formula  space group  system  method  plasma energy of the free electrons [eV]
AsAu$_2$CuSe$_4$  #82  -  r2SCAN, from the optical spectrum  1.91
AsSe$_2$SiZr$_2$  #115  -  r2SCAN, from the optical spectrum  3.98
copper thiochromite (CuCr$_2$S$_4$)  #227  -  r2SCAN, from the optical spectrum  1.71
Cs2Rb2K2O  I41/acd  wavelength: 633, thickness: 10  r2SCAN, from the optical spectrum  2.29
BaPd$_2$Sn  #62  -  r2SCAN, from the optical spectrum  3.20